{"formula": "A15 Ta3Sb", "xc": "r2SCAN + SOC", "remark": "The undoped crystal's own electrons and holes change the coefficient by 10 μV/K or more up to 10²¹ per cm³ at 300 K, up to 10²¹ at 600 K and up to 10²¹ at 900 K, and the second set's often at heavier doping and lower temperature too. Those values hang on the overlap, and on giving electrons and holes the same relaxation time. HSE06 gives these bands no gap", "intrinsic electrical conductivity divided by the relaxation time at 300 K [×10¹⁸ per Ω m s]": 65, "intrinsic electrical conductivity divided by the relaxation time at 600 K [×10¹⁸ per Ω m s]": 73, "intrinsic electrical conductivity divided by the relaxation time at 900 K [×10¹⁸ per Ω m s]": 84}